First-principles data

We ran DFT-PBEsol on lanthanum yttrium molybdenum oxide (LaY5Mo2O12) in P1, triclinic (remark: another spin order may be lower) and found that its net moment per formula unit is 6.0 μB. When MgAl3GeN5 in R3m, rhombohedral is calculated with DFT-r2SCAN, the net moment per formula unit is 0.00 μB. We ran DFT-HSE06 on HfBe2C2 in P-3m1 and found that its net moment per formula unit is 0.00 μB. When cubic double perovskite Sr2MnWO6 in Fm-3m, cubic is calculated with DFT-r2SCAN (remark: other calculations of this phase find no net moment), the net moment per formula unit is 5.0 μB.